Computed values

r²SCAN predicts that monoclinic Ca8Pt2Rh (space group Cm, No. 8) has a density of 4.14 g/cm³.

r²SCAN predicts that monoclinic Fe2Ni5Zr2 (space group C2/m, No. 12) has a density of 8.28 g/cm³, an energy above competing phases of 36 meV/atom, a cohesive energy of 5.20 eV/atom and a states at Fermi level of 0.56 per eV per atom.

r²SCAN gives LaCoGa5 (space group P4/mmm) a density of 7.016 g/cm³, a mean distance to the nearest neighbour of 2.651 Å, a lattice constant a of 4.302 Å, a lattice constant c of 6.988 Å and a mean distance from the La site to its 12 nearest neighbours of 3.080 Å.

r2SCAN+rVV10 predicts that Si0.71Sr0.29O0.54N0.78 glass (remark: a learned potential made the glass) has a density of 3.419 g/cm³, a Young's modulus of 116.332 GPa, a mean coordination of the cations of 4.866, a mean bond length of 2.118 Å and a formation energy of -1.957 eV/atom.

r²SCAN gives rhombohedral C5Ge9 (space group R3m, No. 160) a density of 5.758 g/cm³, a mean distance to the nearest neighbour of 2.103 Å, a lattice constant a of 3.211 Å, a lattice constant c of 69.14 Å and a mean distance from the C site to its 4 nearest neighbours of 1.937 Å.

r²SCAN gives Ba2RhIr3Sb4 (space group P-4m2) a density of 10.3 g/cm³.

r²SCAN predicts that orthorhombic Bi2CuMnS5 (space group Cmc2_1, No. 36) has a density of 5.83 g/cm³.

r2SCAN+U predicts that monoclinic Cr2In2O7 (space group C2/m, No. 12) has a density of 5.14 g/cm³ and an energy above competing phases of 84 meV/atom.

r2SCAN+rVV10 gives Si0.52Al0.34La0.14O1.51N0.17 glass (remark: a learned potential made the glass) a density of 3.26 g/cm³.

r²SCAN predicts that cubic CaF6Ge (space group Fm-3m, No. 225) has a density of 2.85 g/cm³, an energy above competing phases of 7 meV/atom and a cohesive energy of 4.70 eV/atom.

r2SCAN+U gives trigonal K2NiO6Te (space group P-3m1, No. 164) a density of 3.94 g/cm³.

r²SCAN gives monoclinic AlAsGa3Sb3 (space group Cm, No. 8) a density of 5.129 g/cm³, a mean distance to the nearest neighbour of 2.559 Å, a lattice constant a of 14.13 Å, a lattice constant b of 4.265 Å, a lattice constant c of 7.382 Å and a β of the conventional cell of 100.0 °.

GGA-PBEsol gives MgMn3SeTe3 (space group C2) a density of 4.791 g/cm³, a mean distance to the nearest neighbour of 2.584 Å, a lattice constant a of 8.592 Å, a lattice constant b of 12.26 Å, a lattice constant c of 4.285 Å and a β of the conventional cell of 90.82 °.

r²SCAN predicts that Cd3PbSe2Te2 (space group Fmm2) has a density of 5.817 g/cm³, a mean distance to the nearest neighbour of 2.742 Å, a lattice constant a of 8.930 Å, a lattice constant b of 9.819 Å, a lattice constant c of 12.47 Å and a mean distance from the Cd site to its 6 nearest neighbours of 3.285 Å.

r2SCAN+rVV10 predicts that Bi2O3-La2O3 glass (43 mol% La2O3, balance Bi2O3) (remark: a learned potential made the glass) has a density of 7.177 g/cm³, a Young's modulus of 48.632 GPa, a mean coordination of the cations of 5.354, a mean bond length of 2.347 Å and a formation energy of -2.308 eV/atom.

r2SCAN+rVV10 gives monoclinic CrLa2O6 (space group C2/c, No. 15) a density of 5.59 g/cm³, an energy above competing phases of -93 meV/atom and a cohesive energy of 6.34 eV/atom.

a learned potential predicts that SiO2-Al2O3-Sc2O3-TiO2 glass (molar ratio 62:17.1:9.5:11.4) has a density of 2.626 g/cm³, a number density of 72.639 atoms/nm³ and a mean coordination of the cations of 4.380.

r2SCAN+rVV10 predicts that amorphous Sn77Zr23 oxide (remark: a learned potential made the glass) has a density of 6.24 g/cm³.

r2SCAN+rVV10 predicts that trigonal AgBi2Pt (space group P-3m1, No. 164) has a density of 12.41 g/cm³, an energy above competing phases of 67 meV/atom, a cohesive energy of 3.74 eV/atom and a states at Fermi level of 0.34 per eV per atom.

r2SCAN+rVV10 predicts that orthorhombic AgAsHgO4 (space group Fdd2, No. 43) has a density of 7.75 g/cm³, an energy above competing phases of 0 meV/atom, a cohesive energy of 3.53 eV/atom and a states at Fermi level of 0.02 per eV per atom.

r2SCAN+rVV10 gives amorphous Ga85Si15 oxide (remark: a learned potential made the glass) a density of 4.79 g/cm³.

r²SCAN gives cubic GaNi4Si7 (space group P-43m, No. 215) a density of 5.27 g/cm³, an energy above competing phases of -11 meV/atom, a cohesive energy of 4.89 eV/atom and a states at Fermi level of 0.21 per eV per atom.

r²SCAN predicts that monoclinic Au6CuMn (space group C2/m, No. 12) has a density of 16.3 g/cm³.

r2SCAN+rVV10 gives monoclinic C2Mn5 (space group C2/c, No. 15) a density of 6.94 g/cm³, a cohesive energy of 4.71 eV/atom and a states at Fermi level of 0.37 per eV per atom. Experimentally, C2Mn5 (C2/c) has a density of 7.36 g/cm³ (X-ray).